intermetallic Li₃YPt₂In₂ (No. 160)
functional: DFT-PBEsol
cell volume (hexagonal axes): 419.5 Å³
number of atoms in the cell: 24
volume per atom: 17.48 Å³

strontium gold phosphide (SrAuP) (No. 194)
functional: hybrid DFT (HSE06)
cell volume: 138.8 Å³
number of atoms in the cell: 6

yttrium platinum selenide (Y₂PtSe) (No. 63)
functional: DFT (r2SCAN)
unit cell volume (16 atoms): 373.8 Å³
volume per atom: 23.36 Å³

Li2NiF6 (P312)
functional: r2SCAN+U
unit-cell volume: 90.00 Å³
number of atoms in the cell: 9

As₂Ga₃P (No. 9)
functional: GFN1-xTB (tight binding)
unit cell volume (24 atoms): 563.3 Å³
volume per atom: 23.47 Å³

violarite (FeNi₂S₄) (No. 227)
functional: DFT-PBEsol
cell volume (Z = 8): 793.5 Å³

Mg2Mn2S3Te (R3m)
functional: DFT-PBEsol
cell volume V (hexagonal axes, 24 atoms): 580.1 Å³
volume per atom: 24.17 Å³

intermetallic Ti₆ReMoNi₄ (No. 139)
functional: DFT-PBEsol
unit cell volume: 330.5 Å³
number of atoms in the cell: 24
volume per atom: 13.77 Å³

cadmium lead selenide (Cd₃PbSe₄) (No. 47)
functional: PET-OMat-S (machine-learned potential)
unit cell volume: 202.7 Å³
number of formula units Z: 1

LaAlCO (P63mc)
functional: DFT-PBEsol
cell volume V (8 atoms): 121.2 Å³

Cd₂S₃SeZn₂ (No. 25)
functional: PET-OMat-S (machine-learned potential)
conventional cell volume: 191.1 Å³
number of formula units Z: 1

cesium rubidium silver fluoride (CsRbAgF₆) (No. 119)
functional: DFT (r2SCAN)
volume of the unit cell: 347.2 Å³
number of formula units Z: 2
volume per atom: 19.29 Å³

Ba₂Br₂CaClSb (No. 123)
functional: hybrid DFT (HSE06)
cell volume V: 283.0 Å³
number of formula units Z: 1
volume per atom: 40.43 Å³

SSb₂Te₂ (No. 10)
functional: r2SCAN+rVV10
unit cell volume: 301.9 Å³
number of formula units Z: 2
volume per atom: 30.19 Å³

nickel aluminum germanide (Ni₅Al₄Ge) (No. 123)
functional: DFT-PBEsol
cell volume V: 118.4 Å³
number of formula units Z: 1

intermetallic EuCo₂Ga₃ (No. 63)
functional: DFT-PBE
volume of the unit cell: 401.3 Å³
number of formula units Z: 4

BO₆Sc₃ (No. 36)
functional: r2SCAN+rVV10
volume of the unit cell (Z = 4): 400.0 Å³

barium tungsten oxide (BaW₂O₆) (No. 162)
functional: SOGGA
unit cell volume: 136.8 Å³
number of atoms in the cell: 9

C₂InKO₆ (No. 148)
functional: vdW-DF2
unit cell volume (hexagonal axes, 30 atoms): 415.0 Å³

cesium palladium selenide (Cs₂PdSe₂) (No. 71)
functional: hybrid DFT (HSE06)
volume of the unit cell: 327.8 Å³
number of atoms in the cell: 10

scandium indium aluminum nitride (Sc₂InAlN₄) (No. 65)
functional: WC
volume of the conventional unit cell: 173.9 Å³
number of formula units Z: 2
volume per atom: 10.87 Å³

bismuth scandium tin oxide (BiScSnO₅) (No. 36)
functional: r2SCAN+rVV10
volume of the unit cell: 474.9 Å³
number of atoms in the cell: 32

Ca2TiMoO6 (I4/m)
functional: DFT-PBE
unit cell volume: 236.3 Å³
number of atoms in the cell: 20

intermetallic KGdPd₆ (No. 123)
functional: DFT (r2SCAN)
unit cell volume (8 atoms): 142.6 Å³

cubic bismuth trifluoride
functional: DFT (r2SCAN)
conventional cell volume (16 atoms): 186.1 Å³

vanadium diantimonide (VSb₂) (No. 140)
functional: SG4
volume of the conventional unit cell: 232.5 Å³
number of atoms in the cell: 12
volume per atom: 19.37 Å³

vacancy-ordered double perovskite Cs2TeCl6 (Fm-3m)
functional: MS2
unit cell volume: 1196 Å³
number of atoms in the cell: 36

AlB2-type hafnium diboride (No. 191)
functional: DFT (r2SCAN)
unit cell volume: 29.57 Å³
number of atoms in the cell: 3

titanium tantalum boride (TiTaB₃) (No. 63)
functional: DFT (r2SCAN)
unit cell volume (20 atoms): 192.4 Å³
volume per atom: 9.620 Å³

bismuth indium selenide (BiInSe₃) (No. 150)
functional: r2SCAN+rVV10
cell volume V (Z = 14): 1982 Å³
volume per atom: 28.32 Å³

aluminum nitride (AlN) (No. 216)
functional: DFT (r2SCAN)
unit cell volume: 83.90 Å³
number of atoms in the cell: 8

titanium monoselenide (TiSe) (No. 62)
functional: BEEF-vdW
conventional cell volume: 142.4 Å³
number of atoms in the cell: 8